Task: estimate the DFT-r2SCAN result for LiZnSn in F-43m.
Answer: least plasma energy over polarisations 6.90 eV, ratio of the second-greatest to the greatest of the three principal plasma energies 1, share of sunlight that a flat surface absorbs 29 %, transmittance of daylight through a film 10 nm thick 79 %, plasmonic quality −ε1/ε2 at 633 nm 2.89 and reflectance at 633 nm 81 %

Q: What does r²SCAN+U give for Mg3Ni3PdO8 in R-3m?
A: The mean Bader basin volume (Mg) is 4.5 Å³, the mean Bader basin volume (Ni) is 8.8 Å³, the mean Bader basin volume (Pd) is 10.2 Å³ and the mean Bader basin volume (O) is 12.4 Å³.

Q: What does ensemble Monte Carlo (on r²SCAN's valleys corrected by HSE06, with an input set by hand) give for AgHg2GaS4 in I-42m (bands: hse06, direction: fastest, kelvin: 300, field: 100, length: 50, alpha: 0.98) (remark: with an input chosen by hand)?
A: The maximum drift velocity of electrons is 1.96 10⁷ cm/s, the field at which electrons reach 90% of their maximum velocity is 26 kV/cm, the field at the electrons' peak velocity is 33 kV/cm, the fall of the electrons' velocity between the field of its maximum and twice that field is 30 %, the drift velocity of electrons at 100 kV/cm is 1.10 10⁷ cm/s and the mean energy of electrons at 100 kV/cm is 1.206 eV.

Q: What does DFT-r2SCAN give for RuIr3O8 in Immm?
A: The absorption of a small sphere in water (400 to 700 nm) is 17 μm²/μm³ and the absorption of a small sphere in water (700 to 1350 nm) is 14 μm²/μm³.

Task: estimate the DFT-r2SCAN result for NaAg2AsO4 in I-42m.
Answer: field gradient Vzz (As) 0.047 ×10²¹ V/m², field gradient's asymmetry (As) 0.00, quadrupole coupling size (As) 0.350 MHz, highest NQR line (As) 0.175 MHz, field gradient Vzz (O) 12.4 ×10²¹ V/m² and field gradient's asymmetry (O) 0.14

Q: What does r²SCAN with HSE06 band edges give for the point defect v_Ca in cuspidine (Ca4Si2O7F2) (site 4e at 0.33 0.14 0.92) (remark: further charges may be stable)?
A: The unpaired electrons (charge -1) is 1 and the unpaired electrons (charge -2) is 0.00.

Task: estimate the r²SCAN+U result for Ba3Al2PuO8 in P-3m1.
Answer: sizes of spin moments (with spin-orbit coupling, Pu) 3.37 μB and net spin moment (with spin-orbit coupling) 3.84 μB per formula unit

Q: What does HISS give for Y3MnAl3SiGe in P-6 (spins alternating (10-10) planes)?
A: The calculated band gap is 0.00 eV.

Q: What does DFT-r2SCAN give for tetragonal tin monophosphide(101) (Sn termination above P)?
A: The work function is 4.45 eV.

Task: estimate the r²SCAN shifted to the HSE06 gap result for SrSF in C2/m.
Answer: refractive index at 589 nm (along b) 1.85, refractive index at 589 nm (at 31° from c) 1.88 and refractive index at 589 nm (at 45° from a) 2.06

Q: What does DFT-r2SCAN give for CaMgTe2 in R-3m?
A: The energy of formation is -1.44 eV per atom.

Task: estimate the DFT-r2SCAN result for MgPt4Pd4 in I4/mmm.
Answer: volume 15.1 Å³ per atom

Task: estimate the DFT-r2SCAN result for ScCuSi in P-62m.
Answer: rms displacement at 298 K (Sc, c) 0.070 Å, rms displacement at 298 K (Sc, perpendicular to c) 0.073 Å, rms displacement at 298 K (Cu, c) 0.089 Å, rms displacement at 298 K (Cu, perpendicular to c) 0.079 Å, rms displacement at 298 K (Si, c) 0.066 Å and rms displacement at 298 K (Si, perpendicular to c) 0.074 Å

Q: What does DFT-r2SCAN give for the (Cu_Ga + v_As) complex in cubic gallium monoarsenide (remark: the host may rearrange around Cu_Ga–v_As(-3))?
A: The transition level above valence band (-1/-3) is 1.05 eV.

Task: estimate the DFT-r2SCAN result for BaZn2Sn2 in P4/nmm.
Answer: mean Bader basin volume (Ba) 27.6 Å³, mean Bader basin volume (Zn) 19.5 Å³ and mean Bader basin volume (Sn) 30.7 Å³

Task: estimate the DFT-HSE06 result for Na2Mn2S3 in C2/c.
Answer: calculated band gap 3.47 eV

Q: What does DFT-HSE06 give for Ba3Sn2MoO9 in C2/m?
A: The sizes of the largest moments within atomic spheres (Mo) is 1.09 μB.

Task: estimate the DFT-r2SCAN result for La2O(CN2)2(20-1) in C2/c (La termination above N).
Answer: outer atoms move out from slab middle (La) -0.29 Å

Task: estimate the DFT-HSE06 result for Ca3In2N4 in C2/c.
Answer: calculated band gap 1.89 eV

Q: What does DFT-HSE06 give for LiBeP in P4/nmm?
A: The calculated least direct gap is 2.23 eV.

Task: estimate the r²SCAN+rVV10 result for Na2SnSe3 in C2/m.
Answer: field gradient Vzz (Sn) -0.74 ×10²¹ V/m² and field gradient's asymmetry (Sn) 0.12

Task: estimate the DFT-PBEsol result for Pd12Te in R-3.
Answer: density 12.00 g/cm³, energy above competing phases -6 meV/atom and states at Fermi level 1.45 per eV per atom

Task: estimate the DFT-r2SCAN result for CoSbAs in P21/c.
Answer: shear modulus 90.8 GPa, Young's modulus 219 GPa, Poisson ratio 0.21, density 8.05 g/cm³, hydrostatic bulk modulus 123 GPa and universal anisotropy index 0.55

Task: estimate the PBEsol+D3 result for ordered Ba0.5Sr0.5Pb2O3 in Amm2 (remark: doubtful: it includes the strain energy of another functional's geometry).
Answer: energy of formation -1.68 eV per atom

Q: What does DFT-r2SCAN give for LaSe on top of c-BN(110)?
A: The interface energy is 3.22 J/m².

Q: What does r²SCAN+U shifted to the HSE06 gap give for Li3Mn2FeO6 in C2/m?
A: The refractive index at 589 nm (at 20° from c) is 2.02, the refractive index at 589 nm (along b) is 2.21 and the refractive index at 589 nm (at 34° from a) is 2.57.

Q: What does r²SCAN+U give for Na3Cu(NO3)(P2O7)·3H2O in P21/m?
A: The energy above hull is 0.0 meV/atom and the density is 2.50 g/cm³.

Task: estimate the PET-OMAD-S (machine-learned potential) result for Al6BiSbTe4 in P4/nmm (2 + 2 superlattice).
Answer: energy of formation -0.14 eV per atom

Task: estimate the r²SCAN + SOC result for CdAsP in I212121 (remark: The undoped crystal's own electrons and holes change the coefficient by 10 μV/K or more up to 10¹⁸ per cm³ at 900 K, and the second set's often at heavier doping and lower temperature too. Those values hang on the gap, and on giving electrons and holes the same relaxation time. r2SCAN usually makes a gap too narrow. HSE06 gives these bands a gap of 1.16 eV).
Answer: undoped Seebeck coefficient (600 K) -293 μV/K and undoped Seebeck coefficient (900 K) -218 μV/K

Q: What does DFT-r2SCAN give for BaCa2Ag2 in I4/mmm?
A: The energy above hull is 67 meV/atom, the cohesive energy is 2.57 eV/atom and the density is 4.29 g/cm³.

Q: What does DFT-r2SCAN give for Ti2MnNiPd2Al2 in P-4m2?
A: The nearest neighbours (Ni–Al) is 2.61 Å, the nearest neighbours (Pd–Al) is 2.61 Å, the nearest neighbours (Ti–Mn) is 2.61 Å and the nearest neighbours (Ti–Pd) is 2.61 Å.

Task: estimate the DFT-r2SCAN result for the 155Gd Mössbauer spectrum of Gd5In3O in I4/mcm.
Answer: mean isomer shift against a source in SmPd3 0.38 mm/s